When Zr2BSe (space group P63/mmc) is calculated with DFT-r2SCAN, the total magnetic moment is 0.00 μB per formula unit.